[DFT-r2SCAN] LiF (lithium fluoride): highest zone-centre mode frequency (LO/TO splitting included) = 659 1/cm, longitudinal-optical (LO) phonon frequency at the Brillouin zone center = 659 1/cm [experimental value: zone-centre LO phonon 659 cm⁻¹ (NaCl type)]